First-principles data

- Cu5Si2S7 (space group Cc): r2SCAN meta-GGA ε′(633 nm) 6.7, optical dielectric constant (imaginary part, 633 nm) 0.63
- AgPt2Mg8 (space group C2/m): r2SCAN meta-GGA DOS(EF) (with SOC) 0.33 per eV per atom